Computed values

r²SCAN+rVV10 run on Cs4AgAuI2 (No. 10) finished: principal component of the electric field gradient at the silver site = 0.26 ×10²¹ V/m², ηQ(Ag) = 0.77
r²SCAN+rVV10 run on MnNbSe4 (No. 10) (remark: metallic, and in good metals electrons carry most of the heat) finished: bulk/shear modulus ratio = 1.80, longitudinal wave velocity = 3.26 km s⁻¹, shear wave velocity = 1.84 km s⁻¹, Debye velocity = 2.05 km s⁻¹, Debye temperature = 216 K, minimum lattice thermal conductivity κ_min = 0.49 W/(m K)
r2SCAN run on Ti2Ir3Sn2 (No. 160) finished: atomic volume = 17.4 Å³ per atom
HSE06 with spin–orbit coupling run on Cs2LiPO4 (Cmc21), electrons finished: Seebeck coefficient S at T = 900 K and doping concentration 1e+18 cm⁻³ = -531 uV/K, Seebeck coefficient S at T = 900 K and doping concentration 1e+19 cm⁻³ = -335 uV/K, Seebeck coefficient S at T = 900 K and doping concentration 1e+20 cm⁻³ = -153 uV/K
r²SCAN+U run on Pu2TiF8 (No. 12) finished: formation energy per atom = -3.89 eV per atom
r2SCAN run on marcasite-type CoSe2 finished: percent a-axis strain at 1% volumetric strain = 0.29, Δb/b (%) per 1% ΔV/V = 0.34, percent change in lattice parameter c per 1% change in volume = 0.38
r²SCAN+rVV10 run on Sb(0001) on BeAl2O4(101) (olivine structure) (remark: this method failed a lab check: a work of adhesion's change between two substrates) finished: work of separation (WoS) = 0.37 J m-2, interfacial work of adhesion (bounded above by 2γ of the metal) = 0.37 J m-2, Young's contact angle = 77 deg
r2SCAN run on Nb5Se4 (No. 87) finished: average atomic basin volume of niobium from Bader analysis = 15.2 Å3, average atomic basin volume of selenium from Bader analysis = 23.6 Å3
r2SCAN run on MgZn3S4 (P-43m), at 300 K finished: phonon thermal conductivity = 19 W/(m K), lattice thermal conductivity without isotope scattering = 20 W/(m K), lattice thermal conductivity κL for 100 nm grains = 6.5 W/(m K), lattice thermal diffusivity = 10 mm²/s, volumetric heat capacity at constant volume = 1.82 MJ/(m³ K), heat-capacity-weighted mean anharmonic linewidth relative to frequency (%) = 1.3
r²SCAN+rVV10 run on ordered NbSe0.5S1.5 (No. 166) finished: compression modulus = 45 GPa
r2SCAN run on Zr2Cr3Fe (No. 38) finished: magnetization = 0.16 T, degree of spin polarisation at the Fermi energy = -10 %
r²SCAN+rVV10 run on C14H14N2O6Sn (No. 15) finished: principal component of the electric field gradient at the nitrogen site = -7.61 ×10²¹ V/m², ηQ(N) = 0.23, unsigned quadrupole coupling constant (QCC) of N = 3.76 MHz, highest nuclear quadrupole resonance frequency of nitrogen = 3.04 MHz, principal component of the electric field gradient at the tin site = -48.6 ×10²¹ V/m², ηQ(Sn) = 0.08
r2SCAN run on Ba2Cu2O3 (C2/m) finished: elastic tensor component C11 = 103 GPa, elastic tensor component C12 = 35.5 GPa, elastic tensor component C13 = 62.1 GPa, elastic tensor component C22 = 71.3 GPa, elastic tensor component C23 = 33.2 GPa, elastic tensor component C33 = 64.8 GPa
rMS-RPBEl run on Ru2IrO6 (No. 164) finished: formation energy per atom = -0.48 eV per atom
rev-vdW-DF2 run on YPtAs (No. 194) finished: formation energy per atom = -1.25 eV per atom
HSE06 run on Cs2Ag2CdAs2 (No. 12) finished: calculated lowest direct bandgap = 2.24 eV